Calculated properties

Fe2Al3 in P-3m1, trigonal by PBEsol+DMFT => electronic heat capacity coefficient γ 46.135 mJ/(mol K²)
Au5Ge2Bi2 in C2/m, monoclinic by r2SCAN meta-GGA => energy above hull 113 meV/atom, cohesive energy 3.16 eV/atom, states at Fermi level 0.31 per eV per atom, unenhanced Sommerfeld coefficient 6.57 mJ/(mol K²), density 11.98 g/cm³, formation energy with spin-orbit coupling 0.112 eV/atom
dimorphite (tetraarsenic trisulfide) (As4S3) by r2SCAN+rVV10, harmonic => highest phonon by r2SCAN with dispersion forces 375 cm⁻¹, vibrational entropy at 298 K by r2SCAN with dispersion forces 245.0 J/(mol K), frequency of the most imaginary phonon by r2SCAN with dispersion forces (negative, or 0 if there is none) 0 cm⁻¹
NaEr4Ge4 in Pnma, orthorhombic by r2SCAN, harmonic => vibrational entropy at 298 K by r2SCAN 348.3 J/(mol K), highest phonon at Γ without the LO shift by r2SCAN 266 cm⁻¹, most imaginary phonon (negative, or 0 if there is none) by r2SCAN 0 cm⁻¹, lowest optical phonon at Γ (negative if imaginary) by r2SCAN 45 cm⁻¹, mean phonon frequency by r2SCAN 134 cm⁻¹, zero-point energy by r2SCAN 24.9 meV per atom